{"formula": "rhombohedral Na2FeReO6", "sg": "R-3", "xc": "r2SCAN+U", "quadrupole coupling size (O) [MHz]": 2.62, "highest NQR line (O) [MHz]": 0.782}